First-principles data

* NaSr2O6Br (space group Fm-3m): MACE-MPA-0 (machine-learned potential) unit-cell volume 512.2 Å³, number of atoms in the cell 40
* In6PAs2Sb3 (space group P3m1): r2SCAN+D4 unit cell volume 371.9 Å³, number of formula units Z 1
* Na2CaHfTe4 (space group P2/m): r2SCAN meta-GGA cell volume V (8 atoms) 244.6 Å³
* rock-salt HfC: DFT (PBE) volume of the unit cell 100.6 Å³, number of formula units Z 4
* Mg8Rh3Au (space group C2/m): r2SCAN meta-GGA volume of the conventional unit cell 415.6 Å³, number of atoms in the cell 24, volume per atom 17.32 Å³
* TlBiSe2 (space group R-3m): DFT (PBEsol) unit cell volume (hexagonal axes, Z = 3) 343.7 Å³, volume per atom 28.64 Å³
* Nb2Mo3Co2Si (space group Ibam): DFT (PBE) unit-cell volume 469.1 Å³, number of atoms in the cell 32
* B2 RuAl: DFT (PBEsol) volume of the conventional unit cell 26.37 Å³, number of atoms in the cell 2
* CuSn5O6 (space group Cm): DFT (PBE) volume of the conventional unit cell 451.5 Å³, number of formula units Z 2
* Ti6As (space group P-31m): HSE06 hybrid DFT cell volume (Z = 1) 128.3 Å³
* MnCu3 (space group Pm-3m): SevenNet-l3i5 (machine-learned potential) (remark: not the ground state) unit-cell volume (Z = 1) 50.26 Å³
* AgSe (space group C2/c): DFT-LDA cell volume (8 atoms) 159.2 Å³
* T1-phase NaNbO3 (space group Cmcm): r2SCAN meta-GGA unit cell volume 470.3 Å³, number of atoms in the cell 40
* TaW2N3 (space group Cm): PET-MAD-S 1.6 (machine-learned potential) volume of the unit cell 124.2 Å³, number of formula units Z 2
* LiGaO2 (space group Pna21): r2SCAN+rVV10 unit cell volume 169.6 Å³, number of formula units Z 4, volume per atom 10.60 Å³
* Cd3Mg3Se5Te (space group Cm): DFT (PBEsol) unit-cell volume 677.3 Å³, number of formula units Z 2
* KMg2Cd2P3 (space group R-3m): DFT-LDA volume of the conventional unit cell (hexagonal axes, 24 atoms) 537.4 Å³, volume per atom 22.39 Å³
* ScGa3N4 (space group P-43m): DFT (PBEsol) cell volume (8 atoms) 96.57 Å³, volume per atom 12.07 Å³
* Na2SrGeS4 (space group R3c): DFT (PBEsol) conventional cell volume (hexagonal axes, Z = 18) 3295 Å³, volume per atom 22.88 Å³
* TeI2Br2 (space group P-1): r2SCAN+rVV10 volume of the conventional unit cell (Z = 2) 381.5 Å³, volume per atom 38.15 Å³
* Nb4W5 (space group P-3m1): WC unit cell volume (Z = 1) 148.0 Å³, volume per atom 16.45 Å³
* ordered Mg0.25Hg0.75Te (space group P-43m): r2SCANh unit cell volume (8 atoms) 277.8 Å³
* CsCl-type ThBi: DFT (PBEsol) unit cell volume (2 atoms) 58.70 Å³, volume per atom 29.35 Å³
* Tl4PaU3O12 (space group Im-3m): r2SCAN+U volume of the conventional unit cell (Z = 2) 656.0 Å³